Simulation summary

| Compound | Symmetry | Functional | Remark | Result |
|---|---|---|---|---|
| iridium(III) bromide | C2/m, monoclinic | r2SCAN with spin–orbit coupling | - | intrinsic thermopower along the most conductive direction at 900 K -188 μV/K; intrinsic Seebeck coefficient along the second most conductive axis at 900 K -704 μV/K; intrinsic S at T = 900 K along the principal axis with the smallest σ 358 μV/K |
| Ag2Se | Pnma | r2SCAN with spin–orbit coupling | The undoped crystal's own electrons and holes change the coefficient by 10 μV/K or more up to 10¹⁹ per cm³ at 300 K, up to 10²⁰ at 600 K and up to 10²⁰ at 900 K, and the second set's often at heavier doping and lower temperature too. Those values hang on the gap, and on giving electrons and holes the same relaxation time. r2SCAN usually makes a gap too narrow. HSE06 gives these bands a gap of 0.28 eV | Seebeck coefficient along a at zero doping and T = 300 K -132 μV/K; Seebeck coefficient along a at zero doping and T = 600 K -87 μV/K; Seebeck coefficient along a at zero doping and T = 900 K -71 μV/K; Seebeck tensor component Sbb at room temperature without doping 126 μV/K; Seebeck tensor component Sbb at 600 K without doping 75 μV/K; Seebeck tensor component Sbb at 900 K without doping 50 μV/K |